First-principles data

Within EAM (force field), AgAl (P6_3/m) is found to have a unit cell volume of 225.2 Å³, a number of atoms in the cell of 12 and a volume per atom of 18.76 Å³.

Within DFT-PBEsol, HgCd7S6Te2 (P3m1) is found to have a unit cell volume of 432.8 Å³, a number of atoms in the cell of 16 and a volume per atom of 27.05 Å³.

SrCaMg4Al4N8 (P1) was studied in vdW-DF2, where its unit cell volume equals 229.4 Å³ and its number of formula units Z equals 1.

Within DFT-r2SCAN, Li2VCl4 (Cmmm) is found to have a volume of the unit cell (Z = 2) of 269.6 Å³.

Within r2SCANh, Ra2AcTaO6 (R-3) is found to have a cell volume (hexagonal axes) of 518.1 Å³, a number of atoms in the cell of 30 and a volume per atom of 17.27 Å³.

Within r2SCAN+D3(BJ), LaYSi2 (Amm2) is found to have a unit cell volume (Z = 4) of 376.7 Å³.

Within SevenNet-0 (machine-learned potential), Zr2CSn MAX phase (P63/mmc) is found to have a conventional cell volume (Z = 2) of 146.2 Å³ and a volume per atom of 18.27 Å³.

Within DFT-r2SCAN, V2Ru2Ga (Cmcm) is found to have a volume of the conventional unit cell (20 atoms) of 267.1 Å³.